Calculated properties

At the r²SCAN+rVV10 level, Sr3P4 (strontium phosphide) in Fdd2 (600 K) shows a lattice contribution to the thermal conductivity along a within one grain of size 100 nm of 1.1 W/m·K, an intragrain lattice thermal conductivity along b for a grain size of 100 nm of 0.94 W/m·K and an intragranular κ_lat along the c axis (grain size 100 nm) of 1.1 W/m·K. At the r²SCAN+U level, ZnNi2IrO6 (zinc nickel iridium oxide) in R3 (300 K) shows a lattice contribution to the thermal conductivity along a within one grain of size 100 nm of 4.5 W/m·K, an intragrain lattice thermal conductivity along b for a grain size of 100 nm of 4.5 W/m·K and an intragranular κ_lat along the c axis (grain size 100 nm) of 4.2 W/m·K. According to r2SCAN meta-GGA, SrLaAlO4 (strontium lanthanum aluminum oxide) in I4mm (300 K) has a lattice contribution to the thermal conductivity along a within one grain of size 100 nm of 6.4 W/m·K, an intragrain lattice thermal conductivity along b for a grain size of 100 nm of 6.4 W/m·K and an intragranular κ_lat along the c axis (grain size 100 nm) of 4.5 W/m·K. According to r2SCAN meta-GGA, Ca4SbPO in I4mm (300 K) has a lattice contribution to the thermal conductivity along a within one grain of size 100 nm of 2.2 W/m·K, an intragrain lattice thermal conductivity along b for a grain size of 100 nm of 2.2 W/m·K and an intragranular κ_lat along the c axis (grain size 100 nm) of 1.5 W/m·K. At the r2SCAN meta-GGA level, KZnBe3F9 (potassium zinc beryllium fluoride) in P-6c2 (300 K) shows a lattice contribution to the thermal conductivity along a within one grain of size 100 nm of 1.1 W/m·K, an intragrain lattice thermal conductivity along b for a grain size of 100 nm of 1.1 W/m·K and an intragranular κ_lat along the c axis (grain size 100 nm) of 1.5 W/m·K. According to r²SCAN+U, MnZrSnO6 in P42nm (at 300 K) has a lattice contribution to the thermal conductivity along a within one grain of size 100 nm of 9.6 W/m·K, an intragrain lattice thermal conductivity along b for a grain size of 100 nm of 9.6 W/m·K and an intragranular κ_lat along the c axis (grain size 100 nm) of 8.2 W/m·K. At the r2SCAN meta-GGA level, KNdW2O8 (potassium neodymium tungsten oxide) in C2/m (300 K) shows a lattice contribution to the thermal conductivity along a within one grain of size 100 nm of 2.2 W/m·K, an intragrain lattice thermal conductivity along b for a grain size of 100 nm of 1.9 W/m·K and an intragranular κ_lat along the c axis (grain size 100 nm) of 2.1 W/m·K. According to r2SCAN meta-GGA, IrF4 (iridium fluoride) in Fdd2 (300 K) has a lattice contribution to the thermal conductivity along a within one grain of size 100 nm of 3.4 W/m·K, an intragrain lattice thermal conductivity along b for a grain size of 100 nm of 4.0 W/m·K and an intragranular κ_lat along the c axis (grain size 100 nm) of 1.6 W/m·K. At the r²SCAN+rVV10 level, Cu2MgSnTe4 (copper magnesium tin telluride) in P-42m (300 K) (remark: metallic, and in good metals electrons carry most of the heat; the lattice part leaves out scattering by electrons, so may be too high) shows a lattice contribution to the thermal conductivity along a within one grain of size 100 nm of 3.7 W/m·K, an intragrain lattice thermal conductivity along b for a grain size of 100 nm of 3.7 W/m·K and an intragranular κ_lat along the c axis (grain size 100 nm) of 3.0 W/m·K. According to r2SCAN meta-GGA, β-PbO2 (300 K) has a lattice contribution to the thermal conductivity along a within one grain of size 100 nm of 8.3 W/m·K, an intragrain lattice thermal conductivity along b for a grain size of 100 nm of 8.3 W/m·K and an intragranular κ_lat along the c axis (grain size 100 nm) of 10 W/m·K. At the r2SCAN meta-GGA level, HoBi2O4Br in P4/mmm (300 K) shows a lattice contribution to the thermal conductivity along a within one grain of size 100 nm of 6.8 W/m·K, an intragrain lattice thermal conductivity along b for a grain size of 100 nm of 6.8 W/m·K and an intragranular κ_lat along the c axis (grain size 100 nm) of 0.83 W/m·K. According to r2SCAN meta-GGA, Ba3Sr2CaO6 in C2/m (at 300 K) has a lattice contribution to the thermal conductivity along a within one grain of size 100 nm of 1.8 W/m·K, an intragrain lattice thermal conductivity along b for a grain size of 100 nm of 1.7 W/m·K and an intragranular κ_lat along the c axis (grain size 100 nm) of 1.8 W/m·K. At the r²SCAN+U level, Mn2TiO6 (manganese titanium oxide) in P-31m (600 K) shows a lattice contribution to the thermal conductivity along a within one grain of size 100 nm of 6.0 W/m·K, an intragrain lattice thermal conductivity along b for a grain size of 100 nm of 6.0 W/m·K and an intragranular κ_lat along the c axis (grain size 100 nm) of 5.2 W/m·K. At the r2SCAN meta-GGA level, YSc3S6 (yttrium scandium sulfide) in P2_1/m (600 K) shows a lattice contribution to the thermal conductivity along a within one grain of size 100 nm of 1.0 W/m·K, an intragrain lattice thermal conductivity along b for a grain size of 100 nm of 2.2 W/m·K and an intragranular κ_lat along the c axis (grain size 100 nm) of 1.4 W/m·K. At the r2SCAN meta-GGA level, AgZn2AlO4 (silver zinc aluminum oxide) in I-42m (300 K) shows a lattice contribution to the thermal conductivity along a within one grain of size 100 nm of 3.5 W/m·K, an intragrain lattice thermal conductivity along b for a grain size of 100 nm of 3.5 W/m·K and an intragranular κ_lat along the c axis (grain size 100 nm) of 2.8 W/m·K. According to r2SCAN meta-GGA, FeCr2SeS3 in Cm (at 300 K) has a lattice contribution to the thermal conductivity along a within one grain of size 100 nm of 1.5 W/m·K, an intragrain lattice thermal conductivity along b for a grain size of 100 nm of 3.2 W/m·K and an intragranular κ_lat along the c axis (grain size 100 nm) of 2.2 W/m·K.